We ran r2SCAN on CrBe12 [I4/mmm] (remark: metallic, and in good metals electrons carry most of the heat) and found that its K/G is 0.81, its longitudinal speed of sound is 11.3 km/s, its transverse sound velocity is 7.76 km/s, its mean sound velocity v_m is 8.45 km/s, its θ_Debye is 1244 K and its minimum lattice thermal conductivity is 3.7 W m⁻¹ K⁻¹. When γ-Nb4N3 is calculated with r2SCAN, the Im ε_inter at ħω = 3 eV is 13 and the Im ε_inter at ħω = 5 eV is 7.4. We ran HSE06 on Ca2IrCuN2 [Pmmm] and found that its electronic DOS in a window of about ±0.2 eV centered on the Fermi energy is 0.114 states/eV per atom. We ran r2SCAN on Ti3O3N2 [Cm] and found that its maximum Pockels coefficient r_max is 6.57 pm/V, its max. electro-optic FOM (n³r) is 148 pm/V and its maximum electro-optic figure of merit n³r/ε (ε along the field) is 4.75 pm/V. We ran r2SCAN on MnRh6Ga [P4/mmm] and found that its absolute value of the nuclear quadrupole coupling constant of gallium is 1.37 MHz and its highest ν_NQR(Ga) is 0.683 MHz. When ErAgTe2 [P-421m] is calculated with r2SCAN and r2SCAN+rVV10 (remark: signs depend on the cell's orientation), the ionic part of the EO coefficient r41 is 1.03 pm/V and the ionic part of the EO coefficient r63 is 0.11 pm/V. When BiIn3Te6 [P21/m] is calculated with r2SCAN+rVV10, the average QTAIM atomic volume of Bi is 28.6 Å³, the average QTAIM atomic volume of In is 21.8 Å³ and the average QTAIM atomic volume of Te is 39.2 Å³. We ran r2SCAN+rVV10 on C12H16N2NiO8 [P-1] and found that its principal component of the electric field gradient at the nitrogen site is -7.10 ×10²¹ V/m², its η_Q(N) is 0.24, its absolute value of the nuclear quadrupole coupling constant of nitrogen is 3.51 MHz, its highest ν_NQR(N) is 2.85 MHz, its principal component of the electric field gradient at the nickel site is -4.80 ×10²¹ V/m² and its η_Q(Ni) is 0.32. We ran r2SCAN on MgTiPtCu [F-43m] and found that its bulk elastic modulus is 144 GPa. When Ta2FePtSn2 [I-42d] (at T = 600 K) is calculated with r2SCAN, the intragrain lattice thermal conductivity along a for a grain size of 100 nm is 3.6 W m⁻¹ K⁻¹, the lattice thermal conductivity along the b axis within a single 100 nm grain is 3.6 W m⁻¹ K⁻¹ and the lattice thermal conductivity κ_L of an individual 100 nm crystallite along the c axis is 3.2 W m⁻¹ K⁻¹. When Ho2(C2O4)(HPO3)2·4H2O [P-1] is calculated with r2SCAN, the Fröhlich coupling constant α for electrons is 11.6, the Fröhlich coupling constant α for holes is 12.1 and the average longitudinal optical (LO) phonon energy is 57 meV. When Sr2Ag3InGa4 [P-4m2] is calculated with r2SCAN, the absolute value of the nuclear quadrupole coupling constant of indium is 92.1 MHz and the highest ν_NQR(In) is 15.3 MHz. We ran HSE06 on antisite P on the Si sublattice in Sr2GaSiP [P21/m] (remark: further charges may be stable) and found that its (1+/0) donor level above the valence band is 0.43 eV and its (1+/0) donor level below the conduction band is 0.01 eV. When Mn3Nb6O11 [P-3m1] (at T = 300 K) is calculated with r2SCAN+U, the frequency below which phonons contribute 50% of κ_L is 65 1/cm and the frequency below which phonons contribute 90% of κ_L is 183 1/cm. We ran r2SCAN+rVV10 on RhCl4F6 [P21/c] and found that its mean atomic volume is 16.7 Å³/atom. When Cd2ZnSe2S [Cmc21] is calculated with r2SCAN and r2SCAN+rVV10, the maximum Pockels coefficient r_max is 2.83 pm/V, the max. electro-optic FOM (n³r) is 42.3 pm/V and the maximum electro-optic figure of merit n³r/ε (ε along the field) is 4.34 pm/V. We ran r2SCAN on a (0 0 1)-oriented surface of Y3Ag2Zn9 [Immm] (top layer YAg2Zn, then 2 Zn) and found that its workfunction is 3.62 eV. We ran r2SCAN on Ba5Sn3 [I4/mcm] (remark: metallic, and in good metals electrons carry most of the heat) and found that its K/G is 1.55, its longitudinal speed of sound is 2.93 km/s, its transverse sound velocity is 1.73 km/s, its mean sound velocity v_m is 1.92 km/s, its θ_Debye is 161 K and its minimum lattice thermal conductivity is 0.28 W m⁻¹ K⁻¹. We ran r2SCAN+D4 on a (0 1 0)-oriented surface of Ge2P2Se6 [P21/c] and found that its surface formation energy is 0.24 J/m². When Cr3Si-type V3As is calculated with r2SCAN, the Im ε_inter at ħω = 3 eV is 23 and the Im ε_inter at ħω = 5 eV is 9.1. We ran r2SCAN on ScNiSi3 [Cmmm] and found that its average QTAIM atomic volume of Sc is 11.0 Å³, its average QTAIM atomic volume of Ni is 15.2 Å³ and its average QTAIM atomic volume of Si is 16.4 Å³. When BaRhCu [P-6m2] is calculated with r2SCAN (remark: metallic, and in good metals electrons carry most of the heat), the K/G is 2.62, the longitudinal speed of sound is 3.68 km/s, the transverse sound velocity is 1.85 km/s, the mean sound velocity v_m is 2.08 km/s, the θ_Debye is 215 K and the minimum lattice thermal conductivity is 0.50 W m⁻¹ K⁻¹. When Ag3TaSe4 [P-43m] is calculated with r2SCAN (remark: signs depend on the cell's orientation), the NLO coefficient d14 is -3.03 pm/V. We ran PBEsol+D3 on Rb2AuH5 [I4mm] and found that its ΔE_f is -0.25 eV/atom.